RbUO2(NO3)3 [R-3c]
functional: r²SCAN
splitting between the lowest and second-lowest conduction bands: 0.00 eV
effective mass (holes): 33 m_e
hole DOS effective mass: 22 m_e
NV (300 K): 2.6e+21 cm⁻³
energy separation between the two highest valence bands: 0.00 eV